Calculated properties

According to DFT-r2SCAN, Be<sub>2</sub>Ge<sub>2</sub>AsP<sub>3</sub> (space group C2, monoclinic) (at 300 kelvin) has a median free path of the heat carriers of 480 nm, a median group speed of heat-conducting phonon modes of 3.5 km/s and a median lifetime of the phonons responsible for heat conduction of 120 ps.
At the DFT-r2SCAN level, Ti2Ta4VCr11 (space group P3m1) shows a heat of formation of 0.0 eV/atom.
According to DFT-HSE06, Au<sub>2</sub>S (space group Pn-3m, cubic) has a computed smallest direct gap of 2.89 eV, a computed E<sub>g</sub>^SOC of 2.44 eV and a computed minimum direct band gap with spin-orbit coupling of 2.44 eV.
At the r2SCAN+rVV10 level, Fm-3m Ag (111) on a P6<sub>3</sub>/mmc AlTi<sub>4</sub>N<sub>3</sub> (0001) substrate, coincidence cell 2 shows a work of separation (WoS) of 3.38 J m-2, a shortest film–substrate distance of 2.79 Å and a Φ(Ag) − Φ(AlTi<sub>4</sub>N<sub>3</sub>) of -0.497 eV.
At the DFT-r2SCAN level, La2AgC (space group Cmcm) shows a C44 of 19.0 GPa, a C55 of 24.4 GPa and a C66 of 17.1 GPa.
At the sX-LDA level, MgSeO<sub>3</sub> (space group Pnma, orthorhombic) shows a computed direct band gap of 5.607 eV.
At the DFT-PBEsol level, BaAlSiF (space group P4/nmm, tetragonal) shows an elastic constant C<sub>44</sub> of 38.25 GPa, a ν (Hill average) of 0.260, an aggregate compressional wave velocity V<sub>P</sub> of 4.793 km/s, a polycrystalline shear wave velocity of 2.731 km/s and a θ<sub>D</sub> from elastic constants of 326.9 K.
According to rev-vdW-DF2, MoGeO2 (space group P3m1) has a density of states within about 0.2 eV of the Fermi energy of 0.370 states/eV per atom and a mean Fermi velocity ⟨v<sub>F</sub>⟩ of 5.590 10⁵ m/s.
At the DFT-r2SCAN level, TlAgMg<sub>2</sub>S<sub>4</sub> (space group I-42m, tetragonal) shows an electron effective mass m<sub>n</sub>* (density of states) of 0.24 m₀, an effective conduction band density of states (300 K) of 3e+18 per cm³, an energy separation to the next conduction band of 2.37 eV, a hole effective mass m<sub>p</sub>* of 1.3 m₀, a m*<sub>DOS</sub>,h of 2.7 m₀ and an effective density of states in the valence band at room temperature of 1.1e+20 per cm³.
According to DFT-PBEsol, Pt<sub>10</sub>InPb (space group Pmmm, orthorhombic) has a density of states within about 0.4 eV of the Fermi energy of 0.851 states/eV per atom, a VRH shear modulus G of 51.51 GPa, a Hill Young's modulus E<sub>H</sub> of 144.0 GPa, a ν (Hill average) of 0.398, an aggregate compressional wave velocity V<sub>P</sub> of 3.915 km/s and a polycrystalline shear wave velocity of 1.615 km/s.
At the DFT-r2SCAN level, ferroelectric orthorhombic HfO<sub>2</sub> (remark: signs depend on the cell's orientation) shows an ionic part of the EO coefficient r<sub>13</sub> of 5.72 pm/V, an ionic part of the EO coefficient r<sub>33</sub> of -4.99 pm/V, an ionic part of the EO coefficient r<sub>23</sub> of 1.84 pm/V, an ionic part of the EO coefficient r<sub>51</sub> of 1.05 pm/V and an ionic part of the EO coefficient r<sub>42</sub> of 0.71 pm/V.
At the r2SCAN+rVV10 with HSE06 band edges level, Pnma Sb<sub>2</sub>S<sub>3</sub> (100) with a P-6m2 MoC (10-11) overlayer (remark: this method failed a lab check: a barrier's change between two metals on one substrate) shows an electron Schottky barrier of 0.954 eV and a hole Schottky barrier of 0.831 eV.
According to DFT-r2SCAN, Ti2MnCu (space group P4/mmm) has a real relative permittivity (n² − k²) at 633 nm of 8.6 and an imaginary part of the dielectric function at 633 nm of 22.
At the r2SCAN+rVV10 level, K<sub>4</sub>U<sub>3</sub>PuS<sub>8</sub> (space group R-3m, rhombohedral) shows a net magnetization of 0.9 μB/atom.
According to DFT-r2SCAN, Ca4Ti4GeSi3O20 (space group P1) has a largest longitudinal component of the piezoelectric stress tensor in any direction of 2.96 C/m2, a maximum longitudinal piezoelectric strain coefficient of 13.6 pC/N, a maximum shear piezoelectric response d<sub>shear</sub> of 13.5 pC/N, a magnitude of the hydrostatic piezoelectric strain constant of 9.5 pC/N, a largest longitudinal open-circuit electric field per unit uniaxial stress of 9.4 mV m/N and a maximum thickness-mode electromechanical coupling coefficient k_t² of 2.7 %.
According to DFT-r2SCAN, Ti<sub>3</sub>Fe<sub>2</sub>Ga (space group P4/mmm, tetragonal) has a largest magnetic moment from the spin density integrated over an atomic sphere of 1.80 μ_B.